formula; symmetry; case; theory; remark; result
ordered W0.875Mo0.125Se2; P-6m2; selenium interstitial; r²SCAN+rVV10 with HSE06 band edges; further charges may be stable; "transition level ε(-2/0) measured from the VBM 1.28 eV; transition level ε(-2/0) measured down from the CBM 0.20 eV"
double perovskite WMgBa2O6; -; magnesium on the tungsten site; r²SCAN with HSE06 band edges; -; "transition level ε(-4/-3) measured from the VBM 2.39 eV; transition level ε(-4/-3) measured down from the CBM 1.93 eV"
alpha-quartz SiO2; P3221; vacancy of O next to a vacancy of Si; PBE0; v_O–v_Si(-2) may not be converged; transition level ε(-2/-1) measured from the VBM 4.37 eV
In4CdAs4Se; R3m; oxygen-for-arsenic substitution, Wyckoff site 3a, x = 0, y = 0, z = 0.05; r²SCAN+rVV10 with HSE06 band edges; -; "transition level ε(0/+1) measured from the VBM 0.43 eV; donor ionization energy (0/+1) 0.01 eV"